Q: What does r2SCAN+D3(BJ) give for C4H8N3O4P (space group #1) (at 4.5 GPa)?
A: The calculated min. direct gap is 3.507 eV.

Task: estimate the r²SCAN result for ScMgZnIn (space group #47).
Answer: shear modulus 36.5 GPa, Young modulus 92.4 GPa, ν 0.27, mass per unit volume 5.18 g cm⁻³, incompressibility K 65.7 GPa and elastic anisotropy index Aᵁ 3.7

Task: estimate the r²SCAN result for TbB12 (space group Fm-3m).
Answer: average QTAIM atomic volume of Tb 13.5 Å^3 and average QTAIM atomic volume of B 7.7 Å^3

Q: What does r2SCAN+U give for Ba2CoSbO6 (space group #139) (at 300 K)?
A: The a-axis lattice thermal conductivity is 4.3 W/(m·K), the lattice thermal conductivity along the b axis is 4.3 W/(m·K) and the κ_lat (c axis) is 6.8 W/(m·K).

Q: What does r²SCAN give for YInWO6 (space group P2/c)?
A: The enthalpy of formation is -2.7 eV per atom.

Q: What does r2SCAN+U+rVV10 give for Co(O2)F4 (space group #2)?
A: The total magnetic moment per atom is 0.0 Bohr magnetons per atom.

Q: What does r²SCAN give for spinel FeSc2S4?
A: The site-averaged Fe spin moment (incl. induced contributions) is 3.97 μB.

Task: estimate the r2SCAN+rVV10 result for Pb6LaO7Cl (space group C2/m).
Answer: elastic stiffness C44 16.9 GPa, elastic stiffness C55 16.0 GPa, elastic stiffness C66 8.4 GPa, elastic stiffness C15 -1.0 GPa, elastic stiffness C25 -0.7 GPa and elastic stiffness C35 2.5 GPa

Q: What does r2SCAN + spin-orbit coupling give for electrons as charge carriers in Cu2GeO3 (space group #9) (remark: The undoped crystal's own electrons and holes change the coefficient by 10 μV/K or more up to 10¹⁸ per cm³ at 300 K, up to 10¹⁹ at 600 K and up to 10²⁰ at 900 K, and the second set's often at heavier doping and lower temperature too. Those values hang on the gap, and on giving electrons and holes the same relaxation time. r2SCAN usually makes a gap too narrow. HSE06 gives these bands a gap of 1.53 eV)?
A: The (PF/τ)_max (300 K) is 3.7 ×10¹⁰ W/(m K² s), the (PF/τ)_max (600 K) is 10 ×10¹⁰ W/(m K² s) and the (PF/τ)_max (900 K) is 18 ×10¹⁰ W/(m K² s).

Q: What does r²SCAN give for Ag2InGaS4 (space group I-4)?
A: The mass per unit volume is 4.76 g cm⁻³, the energy relative to competing phases is 0 meV atom⁻¹ and the cohesive energy (E_coh) is 3.44 eV per atom.

Task: estimate the r2SCAN+rVV10 and r2SCAN result for SrHgGeSe4 (space group #40).
Answer: elastic stiffness C11 57.0 GPa, elastic stiffness C12 18.1 GPa, elastic stiffness C13 25.4 GPa, elastic stiffness C22 57.1 GPa, elastic stiffness C23 24.6 GPa and elastic stiffness C33 83.7 GPa

Task: estimate the r²SCAN result for NdErO2(CN2) (space group #156).
Answer: shortest C–N distance 1.23 angstrom, shortest Er–O distance 2.22 angstrom and shortest Nd–O distance 2.30 angstrom